Simulation summary

r2SCAN run on In2O(TeO3)2 (No. 15) finished: In-site V_zz = 8.94 ×10²¹ V/m², electric field gradient asymmetry η at the indium nucleus = 0.26, modulus of the indium nuclear quadrupole coupling e²Qq/h = 167 MHz, highest NQR transition frequency for In = 27.7 MHz, Te-site V_zz = -48.2 ×10²¹ V/m², electric field gradient asymmetry η at the tellurium nucleus = 0.19
r2SCAN run on Ca2Ag5Ga2 (No. 123) finished: Ga-site V_zz = 1.76 ×10²¹ V/m², electric field gradient asymmetry η at the gallium nucleus = 0.00, modulus of the gallium nuclear quadrupole coupling e²Qq/h = 7.28 MHz, highest NQR transition frequency for Ga = 3.64 MHz
r2SCAN run on Cu13Ge2 (No. 2) finished: Ge-site V_zz = 3.94 ×10²¹ V/m², electric field gradient asymmetry η at the germanium nucleus = 0.48, modulus of the germanium nuclear quadrupole coupling e²Qq/h = 18.7 MHz, highest NQR transition frequency for Ge = 3.05 MHz
r2SCAN run on Gd3Mg3CuIn2 (P-62m) finished: In-site V_zz = -10.2 ×10²¹ V/m², electric field gradient asymmetry η at the indium nucleus = 0.10, modulus of the indium nuclear quadrupole coupling e²Qq/h = 190 MHz, highest NQR transition frequency for In = 31.7 MHz
r2SCAN+U run on NaBaUO4 (No. 107) finished: Na-site V_zz = -1.08 ×10²¹ V/m², electric field gradient asymmetry η at the sodium nucleus = 0.00, modulus of the sodium nuclear quadrupole coupling e²Qq/h = 2.73 MHz, highest NQR transition frequency for Na = 1.36 MHz, Ba-site V_zz = -13.2 ×10²¹ V/m², electric field gradient asymmetry η at the barium nucleus = 0.00
r2SCAN run on Zr4Rh7Si6 (Im-3m) finished: Zr-site V_zz = 17.0 ×10²¹ V/m², electric field gradient asymmetry η at the zirconium nucleus = 0.00, modulus of the zirconium nuclear quadrupole coupling e²Qq/h = 72.3 MHz, highest NQR transition frequency for Zr = 21.7 MHz, Si-site V_zz = 1.54 ×10²¹ V/m², electric field gradient asymmetry η at the silicon nucleus = 0.00
r2SCAN run on ZrCoNi (No. 74) finished: Zr-site V_zz = -0.94 ×10²¹ V/m², electric field gradient asymmetry η at the zirconium nucleus = 0.49, modulus of the zirconium nuclear quadrupole coupling e²Qq/h = 4.01 MHz, highest NQR transition frequency for Zr = 1.15 MHz, Co-site V_zz = -2.56 ×10²¹ V/m², electric field gradient asymmetry η at the cobalt nucleus = 0.42
r2SCAN+U run on AgNi2O4 (No. 166) finished: Ag-site V_zz = 5.22 ×10²¹ V/m², electric field gradient asymmetry η at the silver nucleus = 0.00
r2SCAN run on CaAg2MgF6 (No. 14) finished: Mg-site V_zz = 0.20 ×10²¹ V/m², electric field gradient asymmetry η at the magnesium nucleus = 0.82, modulus of the magnesium nuclear quadrupole coupling e²Qq/h = 0.986 MHz, highest NQR transition frequency for Mg = 0.269 MHz
r2SCAN+U+rVV10 run on CdMnInBr5 (No. 15) finished: Cd-site V_zz = -6.57 ×10²¹ V/m², electric field gradient asymmetry η at the cadmium nucleus = 0.25, Mn-site V_zz = -1.68 ×10²¹ V/m², electric field gradient asymmetry η at the manganese nucleus = 0.52, modulus of the manganese nuclear quadrupole coupling e²Qq/h = 13.4 MHz, highest NQR transition frequency for Mn = 3.84 MHz
r2SCAN+rVV10 run on C12H11NO3S2 (No. 2) finished: N-site V_zz = -4.19 ×10²¹ V/m², electric field gradient asymmetry η at the nitrogen nucleus = 0.10, modulus of the nitrogen nuclear quadrupole coupling e²Qq/h = 2.07 MHz, highest NQR transition frequency for N = 1.60 MHz
r2SCAN+rVV10 run on C8H10N4OS2 (No. 4) finished: O-site V_zz = -15.1 ×10²¹ V/m², electric field gradient asymmetry η at the oxygen nucleus = 0.21, modulus of the oxygen nuclear quadrupole coupling e²Qq/h = 9.34 MHz, highest NQR transition frequency for O = 2.78 MHz
r2SCAN+rVV10 run on silver tetrachlorogallate (AgGaCl4) (No. 82) finished: Cl-site V_zz = 15.7 ×10²¹ V/m², electric field gradient asymmetry η at the chlorine nucleus = 0.59, modulus of the chlorine nuclear quadrupole coupling e²Qq/h = 31.1 MHz, highest NQR transition frequency for Cl = 16.4 MHz
r2SCAN run on CuIn2S3Cl (No. 166) finished: Cu-site V_zz = 9.23 ×10²¹ V/m², electric field gradient asymmetry η at the copper nucleus = 0.00, modulus of the copper nuclear quadrupole coupling e²Qq/h = 49.1 MHz, highest NQR transition frequency for Cu = 24.6 MHz, S-site V_zz = 0.47 ×10²¹ V/m², electric field gradient asymmetry η at the sulfur nucleus = 0.21
r2SCAN run on Sr2InNbO6 (No. 12) finished: Sr-site V_zz = -4.39 ×10²¹ V/m², electric field gradient asymmetry η at the strontium nucleus = 0.50, modulus of the strontium nuclear quadrupole coupling e²Qq/h = 32.3 MHz, highest NQR transition frequency for Sr = 5.28 MHz, In-site V_zz = -1.31 ×10²¹ V/m², electric field gradient asymmetry η at the indium nucleus = 0.43
r2SCAN+rVV10 run on CsMg4AsP2 (No. 123) finished: P-site V_zz = -0.99 ×10²¹ V/m², electric field gradient asymmetry η at the phosphorus nucleus = 0.00
r2SCAN+rVV10 run on C3H13CaO11P (No. 4) finished: Ca-site V_zz = 1.26 ×10²¹ V/m², electric field gradient asymmetry η at the calcium nucleus = 0.48, modulus of the calcium nuclear quadrupole coupling e²Qq/h = 1.24 MHz, highest NQR transition frequency for Ca = 0.260 MHz, P-site V_zz = -5.12 ×10²¹ V/m², electric field gradient asymmetry η at the phosphorus nucleus = 0.65
r2SCAN run on Rh3Pt2Cu (No. 12) finished: Cu-site V_zz = 1.20 ×10²¹ V/m², electric field gradient asymmetry η at the copper nucleus = 0.88, modulus of the copper nuclear quadrupole coupling e²Qq/h = 6.40 MHz, highest NQR transition frequency for Cu = 3.59 MHz
r2SCAN run on CuNi2Se4 (No. 227) finished: Cu-site V_zz = 0.00 ×10²¹ V/m², Ni-site V_zz = -1.82 ×10²¹ V/m², electric field gradient asymmetry η at the nickel nucleus = 0.00, modulus of the nickel nuclear quadrupole coupling e²Qq/h = 7.12 MHz, highest NQR transition frequency for Ni = 3.56 MHz, Se-site V_zz = 0.11 ×10²¹ V/m²
r2SCAN+rVV10 run on C5H9NO3S (P-1) finished: N-site V_zz = -10.2 ×10²¹ V/m², electric field gradient asymmetry η at the nitrogen nucleus = 0.73, modulus of the nitrogen nuclear quadrupole coupling e²Qq/h = 5.02 MHz, highest NQR transition frequency for N = 4.68 MHz, S-site V_zz = -22.7 ×10²¹ V/m², electric field gradient asymmetry η at the sulfur nucleus = 0.83
r2SCAN run on Sc4FeIn3 (No. 123) finished: Fe-site V_zz = 2.84 ×10²¹ V/m², electric field gradient asymmetry η at the iron nucleus = 0.00
r2SCAN run on Pd5Pt4Zn (No. 47) finished: Zn-site V_zz = 3.50 ×10²¹ V/m², electric field gradient asymmetry η at the zinc nucleus = 0.07, modulus of the zinc nuclear quadrupole coupling e²Qq/h = 10.3 MHz, highest NQR transition frequency for Zn = 3.10 MHz
r2SCAN run on Fe6NiGe (C2/m) finished: Ni-site V_zz = 1.73 ×10²¹ V/m², electric field gradient asymmetry η at the nickel nucleus = 0.17, modulus of the nickel nuclear quadrupole coupling e²Qq/h = 6.76 MHz, highest NQR transition frequency for Ni = 3.39 MHz, Ge-site V_zz = 1.24 ×10²¹ V/m², electric field gradient asymmetry η at the germanium nucleus = 0.10
r2SCAN run on YCoNi (No. 187) finished: Y-site V_zz = -5.03 ×10²¹ V/m², electric field gradient asymmetry η at the yttrium nucleus = 0.30, Co-site V_zz = 0.72 ×10²¹ V/m², electric field gradient asymmetry η at the cobalt nucleus = 0.12, modulus of the cobalt nuclear quadrupole coupling e²Qq/h = 7.30 MHz, highest NQR transition frequency for Co = 1.56 MHz
r2SCAN+rVV10 run on TlTaOBr2Cl2 (No. 5) finished: O-site V_zz = 0.98 ×10²¹ V/m², electric field gradient asymmetry η at the oxygen nucleus = 0.92, modulus of the oxygen nuclear quadrupole coupling e²Qq/h = 0.608 MHz, highest NQR transition frequency for O = 0.163 MHz, Br-site V_zz = 18.4 ×10²¹ V/m², electric field gradient asymmetry η at the bromine nucleus = 0.52
r2SCAN run on HfZr2Sn2 (No. 127) finished: Hf-site V_zz = -1.73 ×10²¹ V/m², electric field gradient asymmetry η at the hafnium nucleus = 0.00, modulus of the hafnium nuclear quadrupole coupling e²Qq/h = 141 MHz, highest NQR transition frequency for Hf = 30.3 MHz, Zr-site V_zz = 0.96 ×10²¹ V/m², electric field gradient asymmetry η at the zirconium nucleus = 0.15
r2SCAN+rVV10 run on C20H14OS (No. 11) finished: O-site V_zz = -17.7 ×10²¹ V/m², electric field gradient asymmetry η at the oxygen nucleus = 0.14, modulus of the oxygen nuclear quadrupole coupling e²Qq/h = 11.0 MHz, highest NQR transition frequency for O = 3.28 MHz, S-site V_zz = 18.1 ×10²¹ V/m², electric field gradient asymmetry η at the sulfur nucleus = 0.88
r2SCAN run on BaCdV2O7 (No. 62) finished: Ba-site V_zz = -8.94 ×10²¹ V/m², electric field gradient asymmetry η at the barium nucleus = 0.96, modulus of the barium nuclear quadrupole coupling e²Qq/h = 51.0 MHz, highest NQR transition frequency for Ba = 29.1 MHz, Cd-site V_zz = 12.6 ×10²¹ V/m², electric field gradient asymmetry η at the cadmium nucleus = 0.23
r2SCAN run on SrScSi4 (No. 55) finished: Sr-site V_zz = 0.46 ×10²¹ V/m², electric field gradient asymmetry η at the strontium nucleus = 0.02, modulus of the strontium nuclear quadrupole coupling e²Qq/h = 3.39 MHz, highest NQR transition frequency for Sr = 0.565 MHz, Sc-site V_zz = -0.81 ×10²¹ V/m², electric field gradient asymmetry η at the scandium nucleus = 0.11
r2SCAN run on Sr2RuTaO6 (No. 225) finished: Sr-site V_zz = 0.00 ×10²¹ V/m², Ru-site V_zz = 0.00 ×10²¹ V/m², Ta-site V_zz = 0.00 ×10²¹ V/m², O-site V_zz = 4.60 ×10²¹ V/m², electric field gradient asymmetry η at the oxygen nucleus = 0.00, modulus of the oxygen nuclear quadrupole coupling e²Qq/h = 2.85 MHz
r2SCAN run on KSbTeO6 (No. 149) finished: K-site V_zz = -1.98 ×10²¹ V/m², electric field gradient asymmetry η at the potassium nucleus = 0.00, modulus of the potassium nuclear quadrupole coupling e²Qq/h = 2.89 MHz, highest NQR transition frequency for K = 1.44 MHz, Sb-site V_zz = 5.00 ×10²¹ V/m², electric field gradient asymmetry η at the antimony nucleus = 0.00
r2SCAN run on Na2PdRh2Se6 (No. 12) finished: Na-site V_zz = -0.27 ×10²¹ V/m², electric field gradient asymmetry η at the sodium nucleus = 0.24, modulus of the sodium nuclear quadrupole coupling e²Qq/h = 0.670 MHz, highest NQR transition frequency for Na = 0.338 MHz, Rh-site V_zz = 3.14 ×10²¹ V/m², electric field gradient asymmetry η at the rhodium nucleus = 0.37